Simulation summary

Compound, Case, Functional, Interlayer binding energy of the bilayer [J/m2]
nickel dioxide (NiO2), "nanosheet, two monolayers stacked with a 180° twist, oxygen above oxygen", r2SCAN+D3(BJ), 0.217
lutetium oxybromide (LuOBr), "nanosheet, parallel-stacked bilayer, Br on top of Lu", r2SCAN+D4, 0.171